* orthorhombic barium tin oxide (Ba3Sn2O7) in Cmmm, (0 1 0) surface, O termination above Ba, from the bulk band edges: r2SCAN+rVV10 CBM depth below vacuum 1.23 eV
* tetragonal Cl4CsH2Rb in I422: DD-RSH-CAM+SOC theoretical VBM–CBM gap 8.96 eV
* P-1 Mg2V2O7(001) on Fm-3m PbS(110): r2SCAN+rVV10 ideal work of separation 0.37 J/m2, minimum interfacial distance 2.59 angstrom, interface dipole 0.23 eV
* rhombohedral potassium indium tin bromide (K3In3SnBr8) in R-3m: r2SCAN+rVV10 formation energy -1.21 eV atom⁻¹
* monoclinic potassium actinium uranium selenide (K2AcUSe4) in P2/m: r2SCAN+rVV10 depth of the other spin channel's band edge below the valence band maximum 2.37 eV, spin splitting between the conduction band edges 0.29 eV
* Pd6ScO8 in Fm-3m: DFT-r2SCAN mean Bader effective charge Q_B of Pd 0.96 e, mean Bader effective charge Q_B of Sc 2.17 e, mean Bader effective charge Q_B of O -0.99 e
* rhombohedral potassium protactinium oxide (K6PaO6) in R-3: DFT-r2SCAN mean Bader effective charge Q_B of K 0.81 e, mean Bader effective charge Q_B of Pa 2.85 e, mean Bader effective charge Q_B of O -1.29 e
* tetragonal Co4NiPt5 intermetallic in P4/mmm: DFT-r2SCAN (remark: metallic, and in good metals electrons carry most of the heat) Pugh ratio (K/G) 2.33, longitudinal wave velocity 4.75 km/s, sound velocity v_T (shear mode) 2.48 km/s, Debye-averaged speed of sound 2.77 km/s, Debye characteristic temperature 349 K, minimum lattice thermal conductivity 0.96 W/(m·K)